DFT results

| Crystal | Symmetry | System | Theory | Result | measured |
|---|---|---|---|---|---|
| TiCu4Zn | Pmmm | - | DFT (r2SCAN) | shear modulus 47.5 GPa; Young's modulus 128 GPa; Poisson ratio 0.35; density 8.07 g/cm³; hydrostatic bulk modulus 144 GPa; universal anisotropy index 3.1 | - |
| CuZn2 | P21/m | - | r²SCAN+rVV10 | formation energy -0.1 eV per atom | CuZn2 (phase not stated): formation enthalpy -10.4 kcal/mol (298 K) |
| Cu2HgIn2S5 | Cm | Nd on Hg's site, in the growth that favours it most | r²SCAN with HSE06 band edges | formation energy with Fermi level in mid gap 1.36 eV | - |
| Sr2Au6Ga | Fm-3m | - | DFT (r2SCAN) | field gradient Vzz (Sr) 0.00 ×10²¹ V/m²; field gradient Vzz (Ga) 0.00 ×10²¹ V/m² | - |